DFT (r2SCAN) run on Fe3RhIr (Cmcm) finished: D(EF) = 0.70 per eV per atom
DFT (PBEsol) run on tetragonal AlGa₂ (P4/mmm), (001) surface, film thickness 6.1 Å finished: DOS near EF (about ±0.2 eV) = 0.427 states/eV per atom
r2SCAN+U run on orthorhombic MnCoCuO₄ (C222₁) finished: hull distance = 24 meV per atom, density = 5.57 g/cm³
DFT (r2SCAN) run on rhombohedral MoCu₃O₃F₃ (R3) finished: volume per atom = 11.9 A^3/atom
r2SCAN+U run on monoclinic VTaO₄ (C2/m) finished: hull distance = 19 meV per atom, density = 6.40 g/cm³, heat of formation with spin-orbit effects included = -2.937 eV/atom
DFT (r2SCAN) run on orthorhombic Ni₄SrP₂ (Cmmm) finished: Sr 4d contribution to N(EF) in states per eV per Sr atom = 0.30, Ni 3d contribution to N(EF) in states per eV per Ni atom = 0.96, P 3p contribution to N(EF) in states per eV per P atom = 0.53
r2SCAN+rVV10 run on monoclinic C₂H₄N₄O (P2₁/c) finished: effective electron mass in the c direction = 5.1 mₑ, electron effective mass me* along the b direction = 7.4 mₑ, me* (⊥ bc) = 12 mₑ
r2SCAN+rVV10 run on rhombohedral CuIrCa₂ (R3m) finished: mean energy for a set of vacant lattice sites = 1.74 eV
DFT (PBEsol) run on orthorhombic PtSnSe₄ (Imma) finished: calculated direct band gap = 0.260 eV
DFT (r2SCAN) run on tetragonal RaPtCm₂O₅ (P4/mbm) finished: O 2p PDOS per atom integrated over occupied states = 4.9, centroid of the occupied O 2p PDOS (E_VBM = 0) = -3.03 eV
DFT (r2SCAN) run on Sr2Au3Ga (Pmm2) finished: elastic shear modulus = 18.3 GPa, Young's modulus of elasticity = 49.5 GPa, transverse contraction ratio = 0.35, density = 9.14 g/cm³, bulk modulus (K) = 49.9 GPa, A^U = 0.66
hybrid DFT (HSE06) run on HgNi (Pm-3m), -1.5% biaxial strain in the (001) plane finished: DOS near EF (about ±0.2 eV) = 0.414 states/eV per atom, Fermi velocity averaged over the Fermi surface = 8.261 10⁵ m/s, strain-induced change in total energy = -0.492 meV per atom, avg. in-plane stress (+ = tension) = -0.025 GPa
DFT (r2SCAN) run on Ca2ZrTiN4 (P2/m) finished: density-of-states mass of conduction electrons = 0.63 mₑ, Nc at 300 K = 1.3e+19 cm^-3, energy distance from the lowest conduction band to the next = 0.01 eV, effective mass of a hole (m*h) = 0.46 mₑ, m*_DOS,h = 0.59 mₑ, Nv at 300 K = 1.1e+19 cm^-3
DFT (r2SCAN) run on TaFeGa (P-62m) finished: DOS at the Fermi level (SOC included) = 0.43 per eV per atom
DFT (r2SCAN) run on V2NiPt3 (Cmmm) finished: total magnetic moment per atom = 0.00 μ_B/atom
r2SCAN+rVV10 run on orthorhombic Pt₂Ge₃(100) on cubic TiC(100) finished: W_sep = 2.13 J/m², smallest cross-interface atomic separation = 2.01 Å, V_CPD = 0.0195 eV
DFT (r2SCAN) run on orthorhombic Pt₆Ni₅Co (Immm) finished: electric field gradient (EFG) Vzz at cobalt nuclei = -4.02 ×10²¹ V/m², Co quadrupolar coupling constant CQ (absolute value) = 40.8 MHz, highest ν_NQR(Co) = 8.73 MHz
rSCAN run on cubic perovskite NbBaO₃, under biaxial strain of +1% in the (111) plane finished: calculated bandgap = 0.00 eV
SevenNet-l3i5 (machine-learned potential) run on monoclinic Ga₂SSeTe (Cm) finished: volume per atom = 27.9 A^3/atom
DFT (r2SCAN) run on PtSnSe (Pca21), at 600 K finished: median mean free path of heat carriers = 55 nm, median velocity of the phonons responsible for heat conduction = 2.2 km/s, median relaxation time of heat-carrying phonons = 23 ps
hybrid DFT (HSE06) run on MgTeCl6 (C2/m) finished: calculated smallest valence-to-conduction band separation at the same k-point = 3.69 eV, calculated band gap with SOC = 3.10 eV, calculated Eg^dir (with SOC) = 3.36 eV
DFT (r2SCAN) run on hexagonal WTi₄C₄N (P6₃/mmc) finished: B0 = 296 GPa
DFT (r2SCAN) run on L10 NiPt (P4/mmm), dilute Au solute (remark: it replaces Pt) finished: dissolution energy at saturation = 0.36 eV, change in volume on solute incorporation = 2.4 Å³ per solute atom
r2SCAN+rVV10 run on orthorhombic Y₄CaSb₅ (Immm) finished: volume per atom = 30.0 A^3/atom